Simulation summary

According to DFT-r2SCAN, Cr4Mn5Al in P4/mmm, tetragonal has a magnetization M of 0.66 Bohr magnetons per atom.

According to DFT (LDA), ZrVO4 in Pc, monoclinic has a magnetization M of 0.17 Bohr magnetons per atom.

At the DFT-r2SCAN level, YRhIn5 in P4/mmm, tetragonal shows a magnetization M of 0.00 Bohr magnetons per atom.

According to DFT-r2SCAN, Rb2AuSn in I-4c2, tetragonal has a magnetization M of 0.00 Bohr magnetons per atom.